- Bi<sub>2</sub>MgO<sub>4</sub> in C2/m, point defect V<sub>Bi</sub>: HSE06 (0/3-) level relative to the valence band maximum 1.20 eV, (0/3-) level's depth below the conduction band minimum 2.03 eV
- Ag<sub>2</sub>BeSnS<sub>4</sub> in I-4, point defect Li<sub>Be</sub>: r2SCAN with HSE06 band edges (1+/0) level relative to the valence band maximum 0.12 eV, (1+/0) level's depth below the conduction band minimum 1.96 eV, (0/1-) level relative to the valence band maximum 0.16 eV, (0/1-) level's depth below the conduction band minimum 1.92 eV
- alpha-Al2O3 in R-3c, C on O's site next to Zr on Al's site: HSE06 (remark: C_O–Zr_Al(+5) may not be converged; C_O–Zr_Al(+4) may not be converged; the host may rearrange around C_O–Zr_Al(+4); the host may rearrange around C_O–Zr_Al(+5)) (5+/4+) level relative to the valence band maximum 1.28 eV, (5+/4+) level's depth below the conduction band minimum 6.82 eV
- Mg<sub>2</sub>Zn<sub>3</sub>SeS<sub>4</sub> in I-4m2, point defect V<sub>Se</sub>: r2SCAN with HSE06 band edges (remark: further charges may be stable) (2+/0) level relative to the valence band maximum 1.73 eV, (2+/0) level's depth below the conduction band minimum 1.80 eV, (0/1-) level relative to the valence band maximum 3.36 eV, (0/1-) level's depth below the conduction band minimum 0.17 eV
- As<sub>2</sub>SeS<sub>2</sub> in P2<sub>1</sub>/c, point defect H<sub>i</sub>: DD-RSH-CAM (1+/1-) level relative to the valence band maximum 1.49 eV, (1+/1-) level's depth below the conduction band minimum 0.46 eV
- ZrSi<sub>2</sub>O<sub>6</sub> in C2/c, point defect N<sub>O</sub>, site 8f at 0.12 0.06 0.64: r2SCAN with HSE06 band edges (1+/0) level relative to the valence band maximum 1.12 eV, (1+/0) level's depth below the conduction band minimum 5.66 eV, (0/1-) level relative to the valence band maximum 2.65 eV, (0/1-) level's depth below the conduction band minimum 4.14 eV
- LiMg<sub>2</sub>RuH<sub>7</sub> in P6<sub>3</sub>/mmc, point defect Sc<sub>Mg</sub>: HSE06 (1+/0) level relative to the valence band maximum 3.79 eV, (1+/0) level's depth below the conduction band minimum 0.76 eV, (0/1-) level relative to the valence band maximum 4.26 eV, (0/1-) level's depth below the conduction band minimum 0.29 eV
- GaAl<sub>3</sub>N<sub>4</sub> in Pm, point defect Si<sub>Al</sub>, site 1b at 1.0 0.5 0.5: DD-RSH-CAM (1+/0) level relative to the valence band maximum 5.64 eV, (1+/0) level's depth below the conduction band minimum 0.05 eV
- Al<sub>3</sub>O<sub>3</sub>N in R-3m, point defect C<sub>N</sub>: HSE06 (3+/1+) level relative to the valence band maximum 0.54 eV, (3+/1+) level's depth below the conduction band minimum 5.31 eV, (1+/0) level relative to the valence band maximum 1.77 eV, (1+/0) level's depth below the conduction band minimum 4.08 eV, (0/1-) level relative to the valence band maximum 2.64 eV, (0/1-) level's depth below the conduction band minimum 3.21 eV
- LiInMo3O8 in P3m1, Mo vacancy: r2SCAN with HSE06 band edges (2+/1+) level relative to the valence band maximum 0.76 eV, (2+/1+) level's depth below the conduction band minimum 1.92 eV, (1+/0) level relative to the valence band maximum 1.03 eV, (1+/0) level's depth below the conduction band minimum 1.65 eV, (0/1-) level relative to the valence band maximum 1.58 eV, (0/1-) level's depth below the conduction band minimum 1.10 eV
- SbSiTe3 in R-3, Sb vacancy: HSE06 (remark: From another starting structure this defect rearranged the whole cell, so a lower form exists, its energies are upper limits, and its levels may be wrong) (0/1-) level relative to the valence band maximum 0.01 eV, (0/1-) level's depth below the conduction band minimum 0.91 eV, (1-/2-) level relative to the valence band maximum 0.05 eV, (1-/2-) level's depth below the conduction band minimum 0.87 eV, (2-/3-) level relative to the valence band maximum 0.11 eV, (2-/3-) level's depth below the conduction band minimum 0.81 eV
- cubic diamond (C), point defect Li<sub>i</sub>: HSE06 (remark: further charges may be stable) (1+/0) level relative to the valence band maximum 4.74 eV, (1+/0) level's depth below the conduction band minimum 0.56 eV
- NaCa2IO6 in P21/c, Na on Ca's site: r2SCAN with HSE06 band edges (remark: further charges may be stable) (0/1-) level relative to the valence band maximum 1.48 eV, (0/1-) level's depth below the conduction band minimum 3.41 eV
- Sn<sub>5</sub>W<sub>8</sub>O<sub>22</sub> in P6<sub>3</sub>/m, point defect S<sub>O</sub>, site 2a at 0 0 0.25: r2SCAN with HSE06 band edges (2+/1+) level relative to the valence band maximum 0.15 eV, (2+/1+) level's depth below the conduction band minimum 2.21 eV, (1+/0) level relative to the valence band maximum 0.22 eV, (1+/0) level's depth below the conduction band minimum 2.14 eV
- Mg4ZnSe5 in R3m, Pr on Zn's site: HSE06 (remark: further charges may be stable; 4f levels left out) (1+/0) level relative to the valence band maximum 2.99 eV, (1+/0) level's depth below the conduction band minimum 0.05 eV
- UO<sub>2</sub>Cl<sub>2</sub> in Pnma, point defect Cl<sub>i</sub>: HSE06 (remark: further charges may be stable) (3+/1+) level relative to the valence band maximum 0.20 eV, (3+/1+) level's depth below the conduction band minimum 3.23 eV, (1+/0) level relative to the valence band maximum 2.06 eV, (1+/0) level's depth below the conduction band minimum 1.38 eV, (0/1-) level relative to the valence band maximum 2.11 eV, (0/1-) level's depth below the conduction band minimum 1.32 eV